Computed values

crystal	symmetry	method	result
Ca2MgRh4Sb3	#115	r²SCAN	Re(ε) at 633 nm -2.9; imaginary part of the dielectric constant at a wavelength of 633 nm 16
La6RuIr2Cl3	C2/m	r2SCAN+rVV10	Re(ε) at 633 nm 5.4; imaginary part of the dielectric constant at a wavelength of 633 nm 9.5
Sc2ZnAl3	#25	r²SCAN	Re(ε) at 633 nm 0.17; imaginary part of the dielectric constant at a wavelength of 633 nm 19
NbRh4Al5	#123	r²SCAN	Re(ε) at 633 nm -2.4; imaginary part of the dielectric constant at a wavelength of 633 nm 18
Hf4C3P	#166	r²SCAN	Re(ε) at 633 nm 3.8; imaginary part of the dielectric constant at a wavelength of 633 nm 12
NiPtCu	Imm2	r²SCAN	Re(ε) at 633 nm -13; imaginary part of the dielectric constant at a wavelength of 633 nm 23
Nb3AsSe3	#176	r²SCAN	Re(ε) at 633 nm 2.9; imaginary part of the dielectric constant at a wavelength of 633 nm 12
Ba5Si4	#12	r²SCAN	Re(ε) at 633 nm 6.3; imaginary part of the dielectric constant at a wavelength of 633 nm 13
rock-salt SnSe	Fm-3m	r2SCAN+rVV10	Re(ε) at 633 nm 15; imaginary part of the dielectric constant at a wavelength of 633 nm 41
Ta2S	#129	r2SCAN+rVV10	Re(ε) at 633 nm -4.3; imaginary part of the dielectric constant at a wavelength of 633 nm 18
Ag5Br4F2	#12	r2SCAN+rVV10	Re(ε) at 633 nm 3.0; imaginary part of the dielectric constant at a wavelength of 633 nm 0.47
Hf2Pt9Bi	#123	r²SCAN	Re(ε) at 633 nm 16; imaginary part of the dielectric constant at a wavelength of 633 nm 34
Sc2ZrNiCu2In3	#38	r²SCAN	Re(ε) at 633 nm -0.36; imaginary part of the dielectric constant at a wavelength of 633 nm 25
Fe3CuAl4	#123	r²SCAN	imaginary part of the dielectric constant at a wavelength of 633 nm 18
Ba2Pd5Si4	#64	r²SCAN	Re(ε) at 633 nm -1.4; imaginary part of the dielectric constant at a wavelength of 633 nm 13
Y2ZrIn3	#123	r²SCAN	Re(ε) at 633 nm 3.7; imaginary part of the dielectric constant at a wavelength of 633 nm 19
Co3Ir	#59	r²SCAN	Re(ε) at 633 nm -2.8; imaginary part of the dielectric constant at a wavelength of 633 nm 40
Y5Ru2Bi	#140	r²SCAN	Re(ε) at 633 nm 1.3; imaginary part of the dielectric constant at a wavelength of 633 nm 20
V3Ru4Ge	#166	r²SCAN	Re(ε) at 633 nm 10; imaginary part of the dielectric constant at a wavelength of 633 nm 45
Sc6PdSn2	#189	r²SCAN	Re(ε) at 633 nm 2.5; imaginary part of the dielectric constant at a wavelength of 633 nm 10
Zr8Co2Pd	#12	r²SCAN	Re(ε) at 633 nm -0.10; imaginary part of the dielectric constant at a wavelength of 633 nm 23
LaAu10Zn2	Fmmm	r²SCAN	Re(ε) at 633 nm -16; imaginary part of the dielectric constant at a wavelength of 633 nm 16
Ca2Pt4Zn3	Cmce	r²SCAN	Re(ε) at 633 nm -5.6; imaginary part of the dielectric constant at a wavelength of 633 nm 19
Sc2Au2Ga	#127	r²SCAN	Re(ε) at 633 nm -1.8; imaginary part of the dielectric constant at a wavelength of 633 nm 18
Ca4Ag2Au5	#10	r²SCAN	Re(ε) at 633 nm -8.0; imaginary part of the dielectric constant at a wavelength of 633 nm 12
Zr3PdPt2ZnAl2	#38	r²SCAN	Re(ε) at 633 nm 2.1; imaginary part of the dielectric constant at a wavelength of 633 nm 31
MoNiPt2	#59	r²SCAN	Re(ε) at 633 nm 8.8; imaginary part of the dielectric constant at a wavelength of 633 nm 48
La2PdSn4	#38	r²SCAN	Re(ε) at 633 nm -1.1; imaginary part of the dielectric constant at a wavelength of 633 nm 21
Hg2USe2	#12	r2SCAN+rVV10	Re(ε) at 633 nm 10; imaginary part of the dielectric constant at a wavelength of 633 nm 7.9
Zr3Bi2Sb	#63	r2SCAN+rVV10	Re(ε) at 633 nm 6.9; imaginary part of the dielectric constant at a wavelength of 633 nm 21
BaIr2Zn	R-3m	r²SCAN	Re(ε) at 633 nm 2.7; imaginary part of the dielectric constant at a wavelength of 633 nm 9.4
CaIr3Si2	#74	r²SCAN	imaginary part of the dielectric constant at a wavelength of 633 nm 11